Computed values

triclinic C₁₄H₁₄ClN (P1̄) | r²SCAN+rVV10 | E_hull 176 meV/atom | E_coh 4.96 eV/atom | ρ 1.43 g/cm3
Y6BiO12 (R-3), -4.5% biaxial strain in the (11-20) plane, other dimensions held | r2SCAN | wavenumber of the lowest-lying optical phonon at the Brillouin zone centre (negative if imaginary) 134.1 cm⁻¹
orthorhombic Sc₃IrO₇ (C222₁) | HSE06 | theoretical min. direct gap 1.61 eV
tetragonal LuCu₄Al₈ (I4/mmm) | r2SCAN | Lu 5d PDOS at EF (states/eV/Lu atom) 0.55 | Lu 4f PDOS at EF (states/eV/Lu atom) 0.002 | Cu 3d PDOS at EF (states/eV/Cu atom) 0.071 | Al 3p PDOS at EF (states/eV/Al atom) 0.18